DFT results

We ran r2SCAN+rVV10 on Ag2Mg3Te4 (silver magnesium telluride) [P-43m, No. 215] and found that its binding energy of a hydrogen-like donor is 16.4 meV, its orbital radius of a hydrogen-like donor is 40.7 Å and its static permittivity that screens a point charge is 10.9.